Simulation summary

At the r²SCAN level, Ca₂AgTeO₆ in P1, No. 1 shows an energy offset ΔE to the next same-spin valence band of 0.25 eV.
At the r²SCAN level, LiSi in I4₁/a, No. 88 shows a λ_dip (reflectance) of 410 nm and a reflectance R(λ_dip) of 47 %.
At the HSE06+SOC level, electrons in CuGaTeSe in I212121 shows a Seebeck coefficient α for a doping density of 1e+18/cm³ at 600 K of -322 μV K⁻¹, a Seebeck coefficient α for a doping density of 1e+19/cm³ at 600 K of -154 μV K⁻¹ and a Seebeck coefficient α for a doping density of 1e+20/cm³ at 600 K of -93 μV K⁻¹.
At the r²SCAN level, YPS in P4/nmm, No. 129 shows a real part of the relative permittivity at 633 nm of -2.1 and an imaginary part of the dielectric function at 633 nm of 5.8.